NiCoIr$_{2}$ [C2/m, monoclinic]
functional: LDA+SOC
density of states within about 0.2 eV of the Fermi level: 1.480 states/eV per atom
largest spin moment on one atom: 1.375 μB
largest orbital moment on one atom, in size: 0.079 μB

CuLaO$_{3}$ [Pm$\bar{3}$m, cubic], under 4 GPa
functional: PBEsol+SOC
density of states within about 0.2 eV of the Fermi level: 0.224 states/eV per atom

In$_{3}$Ni$_{2}$RuMg$_{3}$ [P$\bar{6}$2m, hexagonal]
functional: optB88-vdW
density of states within about 0.2 eV of the Fermi level: 0.536 states/eV per atom

Nb$_{2}$HfSi$_{6}$ [C222, orthorhombic]
functional: HSEsol
density of states within about 0.2 eV of the Fermi level: 0.181 states/eV per atom

D03-ordered triiron aluminide, +1.5% uniaxial deformation along [110], cell otherwise fixed
functional: PBEsol+SOC
density of states within about 0.2 eV of the Fermi level: 0.884 states/eV per atom
largest spin moment on one atom: 2.332 μB
largest orbital moment on one atom, in size: 0.064 μB
expt.: unstrained Fe3Al (D03, Fm-3m): ordered moment 2.14 μB (for Fe, the other Fe site, not Fe1)

ordered Ba$_{0.5}$Ca$_{0.5}$AgSn [Imm2, orthorhombic]
functional: HSE
density of states within about 0.2 eV of the Fermi level: 0.220 states/eV per atom
shear modulus (Hill average): 25.65 GPa
Young's modulus (Hill average): 64.37 GPa
Poisson's ratio (Hill average): 0.255
longitudinal speed of sound in a polycrystal: 3.525 km/s
transverse speed of sound in a polycrystal: 2.022 km/s

NbTiSiGe [Pmm2, orthorhombic]
functional: r2SCAN-L
density of states within about 0.2 eV of the Fermi level: 0.613 states/eV per atom
mean Fermi velocity: 4.459 10⁵ m/s

Al$_{2}$Ni [Fm$\bar{3}$m, cubic]
functional: GGA-PBEsol
density of states within about 0.2 eV of the Fermi level: 0.435 states/eV per atom
mean Fermi velocity: 8.886 10⁵ m/s

AuPd$_{2}$Pt [P4/mmm, tetragonal], (001) in-plane biaxial strain of +3%
functional: WC
density of states within about 0.2 eV of the Fermi level: 1.470 states/eV per atom
mean Fermi velocity: 2.691 10⁵ m/s

TiWNbC$_{3}$ [P3m1, trigonal]
functional: WC
density of states within about 0.2 eV of the Fermi level: 0.493 states/eV per atom

TiHfSi [P4/nmm, tetragonal]
functional: HSEsol+SOC
density of states within about 0.2 eV of the Fermi level: 0.646 states/eV per atom

(010) Al$_{7}$Ga$_{2}$W$_{2}$ surface [C2/m, monoclinic], 4.1 Å thick film
functional: rMS-RPBEl
density of states within about 0.2 eV of the Fermi level: 0.804 states/eV per atom